Calculated properties

When langasite-type Ba3Fe3NbSi2O14 (at T = 600 K) is calculated with r²SCAN+U, the lattice thermal conductivity (a) is 1.2 W/(m K), the lattice thermal conductivity (b) is 1.2 W/(m K) and the lattice thermal conductivity (c) is 1.7 W/(m K).

We ran r²SCAN+rVV10 on Bi6MnSe10 (space group R-3m, #166) (at T = 300 K) and found that its lattice thermal conductivity is 1.6 W/(m K), its isotopically pure lattice thermal conductivity is 1.7 W/(m K), its lattice thermal conductivity in 100 nm grains is 1.3 W/(m K), its lattice thermal diffusivity is 1.1 mm²/s, its isochoric heat capacity is 1.45 MJ/(m³ K) and its heat capacity weighted anharmonic linewidth percent of frequency is 3.6.

When ZnTa2O6 (space group P321) (at 600 K) is calculated with r2SCAN meta-GGA, the lattice thermal conductivity is 2.9 W/(m K), the isotopically pure lattice thermal conductivity is 2.9 W/(m K), the lattice thermal conductivity in 100 nm grains is 2.4 W/(m K), the lattice thermal diffusivity is 0.85 mm²/s, the isochoric heat capacity is 3.45 MJ/(m³ K) and the heat capacity weighted anharmonic linewidth percent of frequency is 5.8.

When PdSeO3 (space group C2/m, #12) (at T = 600 K) is calculated with r²SCAN+rVV10, the lattice thermal conductivity (b) is 3.7 W/(m K).

We ran r2SCAN meta-GGA on alpha-V2C (at T = 600 K) (remark: metallic, and in good metals electrons carry most of the heat; by r2SCAN, their part is 15 W/(m K) at 300 K; the lattice part leaves out scattering by electrons, so may be too high) and found that its lattice thermal conductivity (a) is 23 W/(m K), its lattice thermal conductivity (b) is 20 W/(m K) and its lattice thermal conductivity (c) is 25 W/(m K).

We ran r²SCAN+U on Zn2FeSbO6 (space group R3) (at 600 K) and found that its lattice thermal conductivity (a) is 3.0 W/(m K), its lattice thermal conductivity (b) is 3.0 W/(m K) and its lattice thermal conductivity (c) is 3.1 W/(m K).

We ran r²SCAN+rVV10 on Cs2La2CeS6 (space group C2/m) (at 300 K) and found that its lattice thermal conductivity is 2.1 W/(m K), its isotopically pure lattice thermal conductivity is 2.1 W/(m K), its lattice thermal conductivity in 100 nm grains is 1.7 W/(m K), its lattice thermal diffusivity is 1.8 mm²/s, its isochoric heat capacity is 1.15 MJ/(m³ K) and its heat capacity weighted anharmonic linewidth percent of frequency is 1.7.

We ran r2SCAN meta-GGA on NiSi (space group Pmmn) (at 600 K) (remark: metallic, and in good metals electrons carry most of the heat; by r2SCAN, their part is 76 W/(m K) at 300 K; the lattice part leaves out scattering by electrons, so may be too high) and found that its lattice thermal conductivity is 6.9 W/(m K), its isotopically pure lattice thermal conductivity is 7.0 W/(m K), its lattice thermal conductivity in 100 nm grains is 5.4 W/(m K), its lattice thermal diffusivity is 1.9 mm²/s, its isochoric heat capacity is 3.54 MJ/(m³ K) and its heat capacity weighted anharmonic linewidth percent of frequency is 3.0.

We ran r²SCAN+U on BaCaVO(PO4)2 (space group P21/c) (at 300 K) and found that its lattice thermal conductivity is 1.4 W/(m K), its isotopically pure lattice thermal conductivity is 1.4 W/(m K), its lattice thermal conductivity in 100 nm grains is 1.2 W/(m K), its lattice thermal diffusivity is 0.62 mm²/s, its isochoric heat capacity is 2.17 MJ/(m³ K) and its heat capacity weighted anharmonic linewidth percent of frequency is 2.7.

We ran r²SCAN+U on AgNiAuO4 (space group Imma, #74) (at T = 300 K) and found that its lattice thermal conductivity (a) is 2.3 W/(m K), its lattice thermal conductivity (b) is 2.5 W/(m K) and its lattice thermal conductivity (c) is 2.2 W/(m K).

We ran r2SCAN meta-GGA on TmPS (space group Pnma, #62) (at T = 600 K) and found that its lattice thermal conductivity is 3.1 W/(m K), its isotopically pure lattice thermal conductivity is 3.1 W/(m K), its lattice thermal conductivity in 100 nm grains is 2.6 W/(m K), its lattice thermal diffusivity is 1.5 mm²/s, its isochoric heat capacity is 2.12 MJ/(m³ K) and its heat capacity weighted anharmonic linewidth percent of frequency is 2.2.

When LaCuHf2N4 (space group Cmcm, #63) (at T = 600 K) is calculated with r2SCAN meta-GGA, the lattice thermal conductivity (a) is 3.6 W/(m K), the lattice thermal conductivity (b) is 2.5 W/(m K) and the lattice thermal conductivity (c) is 1.9 W/(m K).